DFT (r2SCAN) predicts that monoclinic YGeF7 in P21/c has a unit cell volume of 468.4 Å³ and a number of atoms in the cell of 36.